BaAg2SiSe2S2 (C2, #5) | r²SCAN+rVV10 | me* (2° from [001]): 0.19 m0 | me* (2° from a*): 0.26 m0 | me* along b: 0.41 m0